Calculated properties

largely disordered Ba3Pt on a-Al2O3, with 2 O/nm² at the interface | r²SCAN (remark: a learned potential made the glass; this method failed its lab check) | effective work function 3.069 eV
TiW on a-HfO2 | r²SCAN (remark: a learned potential made the glass; this method failed a lab check: effective work function on HfO₂) | effective work function 3.65 eV
CaZr on amorphous Al2O3 | r²SCAN (remark: a learned potential made the glass; this method failed a lab check: effective work function on HfO₂) | effective work function 3.21 eV
Pt3Hf on a-ZrO2 | r²SCAN (remark: a learned potential made the glass; this method failed a lab check: effective work function on HfO₂) | effective work function 4.638 eV